| Crystal | Symmetry | Theory | Result |
|---|---|---|---|
| BiSBr | Pmmn | vdW-DF | unit cell volume 205.8 Å³; number of formula units Z 2; volume per atom 34.29 Å³ |
| zirconium titanium oxide (ZrTiO4) | C2/m | DFT (PBE) | unit cell volume 314.7 Å³; number of atoms in the cell 24 |
| lead cadmium tin telluride (Pb2CdSnTe4) | R3m | HISS | unit cell volume (hexagonal axes) 780.4 Å³; number of atoms in the cell 24; volume per atom 32.52 Å³ |
| thallium erbium sulfide (TlErS2) | R-3m | r2SCAN meta-GGA | unit cell volume (hexagonal axes, Z = 3) 307.3 Å³ |
| gamma-Si3N4 | - | DFT-LDA | unit cell volume (56 atoms) 455.0 Å³ |
| hafnium selenide (HfSe2) | Pa-3 | optB88-vdW | unit cell volume (Z = 4) 287.2 Å³; volume per atom 23.93 Å³ |
| Ag-Li compound Ag8Li | P-3m1 | r2SCAN meta-GGA | unit cell volume (9 atoms) 153.5 Å³; volume per atom 17.05 Å³ |
| HfPt2Cu | I4/mmm | TM | unit cell volume 121.3 Å³; number of atoms in the cell 8 |
| Ti-Nb-Co compound Ti4NbCo | P4/mmm | HSE06 hybrid DFT | unit cell volume 97.33 Å³; number of formula units Z 1 |
| In2Ga2AlAs2Sb3 | Cm | HSE06 hybrid DFT | unit cell volume 572.6 Å³; number of formula units Z 2; volume per atom 28.63 Å³ |
| TiSiC2 | P63mc | AM05 | unit cell volume (8 atoms) 93.51 Å³; volume per atom 11.69 Å³ |
| Cs2SnI6 double perovskite | - | DFT (PBEsol) | unit cell volume 1543 Å³; number of atoms in the cell 36 |
| Mg2PbGeBi4 | I-4 | r2SCAN meta-GGA | unit cell volume 589.0 Å³; number of formula units Z 2 |
| barium niobium oxide (Ba5Nb4O15) | P-3m1 | PET-MAD-S 1.6+D3(BJ) (machine-learned potential) | unit cell volume 342.2 Å³; number of formula units Z 1 |
| SrCaLa2Sb2Te2 | I4/mmm | r2SCAN meta-GGA | unit cell volume 564.2 Å³; number of formula units Z 2; volume per atom 35.26 Å³ |
| In3GaTeSe3 | P3m1 | PBE+D3(BJ) | unit cell volume 237.2 Å³; number of atoms in the cell 8 |
| rock-salt InSb | - | OFR2 | unit cell volume (Z = 4) 219.5 Å³ |
| MgCdAlGa3O8 | R3m | DFT (PBEsol) | unit cell volume (hexagonal axes) 452.3 Å³; number of atoms in the cell 42 |
| Ag2Zn2AlGaSe6 | P1 | r2SCAN+D3(BJ) | unit cell volume (12 atoms) 284.2 Å³ |
| Ga6P2AsSb3 | P3m1 | DFT (PBEsol) | unit cell volume (Z = 1) 296.0 Å³; volume per atom 24.67 Å³ |
| IrPtGeSi | Pm | DFT (PBEsol) | unit cell volume (8 atoms) 122.5 Å³ |
| Ba3NiRu2Ir3As6 | F222 | MACE-MPA-0 (machine-learned potential) | unit cell volume 1311 Å³; number of atoms in the cell 60 |
| Zn3(SO4)2(TeO3) | P1 | r2SCAN meta-GGA | unit cell volume (Z = 1) 221.5 Å³; volume per atom 13.03 Å³ |
| NiMnO3 | R3c | HSE06 hybrid DFT | unit cell volume (hexagonal axes) 278.1 Å³; number of formula units Z 6; volume per atom 9.270 Å³ |
| Y-Hf-Al compound YHf2Al6 | P6/mmm | MACE-MPA-0 (machine-learned potential) | unit cell volume 164.3 Å³; number of formula units Z 1; volume per atom 18.26 Å³ |
| Nb4SiGe3Se4 | I-42m | r2SCAN+D3(BJ) | unit cell volume (24 atoms) 450.5 Å³ |
| Ruddlesden-Popper K3Zn2F7 | - | DFT-LDA | unit cell volume 326.7 Å³; number of atoms in the cell 24 |
| titanium hafnium niobium carbide (TiHf2NbC4) | Pmm2 | DFT (PBEsol) | unit cell volume (Z = 1) 90.77 Å³; volume per atom 11.35 Å³ |
| strontium aluminum bismuth oxide (Sr2AlBiO6) | I4/m | DFT (PBEsol) | unit cell volume 249.5 Å³; number of atoms in the cell 20; volume per atom 12.48 Å³ |
| CaOF | C2/m | AM05 | unit cell volume 156.6 Å³; number of atoms in the cell 12 |
| RbNaHI | P4mm | DFT (PBE) | unit cell volume 139.9 Å³; number of formula units Z 1 |
| potassium silver chloride (KAgCl2) | Cm | DFT (PBEsol) | unit cell volume (Z = 2) 254.5 Å³ |